Simulation summary

r2SCAN meta-GGA run on Ga3BAs4 [P-4m2] finished: lowest optical phonon at the zone centre (negative if imaginary) = 71.31 cm⁻¹
r2SCAN+rVV10 run on ZrAgCl6 [C2/m, #12] finished: energy above hull = 28 meV/atom, cohesive energy = 3.67 eV/atom, density = 3.36 g/cm³
r2SCAN meta-GGA run on Co3Ge7 [Im-3m, #229] finished: colour CIELAB (L*) = 81, colour CIELAB (a*) = -3, colour CIELAB (b*) = 3, colour CIELAB (C*) = 4
r2SCAN meta-GGA run on In7MgNa2(211) [P-4m2, #115] finished: surface energy = 0.55 J/m²
r2SCAN+rVV10 run on LaSbS2Br2 [P2_1/c, #14] finished: layer electron affinity = 3.33 eV, layer thickness between outermost nuclei = 7.13 Å, layer spacing in the crystal = 8.35 Å, shortest contact between layers = 3.18 Å
r2SCAN+U+rVV10 run on CrF5 [Pbcm, #57] finished: largest spin moment within a sphere = 0.84 μB, best other order less best altermagnet = -0.6 meV per magnetic atom
r2SCAN meta-GGA run on AgPd2S3 [P-3m1] finished: hole mass (in the ab plane) = 0.70 m_e, hole mass (along c) = 0.99 m_e
r2SCAN meta-GGA run on V6MoRh [Cmmm] finished: colour CIELAB (L*) = 82, colour CIELAB (a*) = 1, colour CIELAB (b*) = 2, colour CIELAB (C*) = 3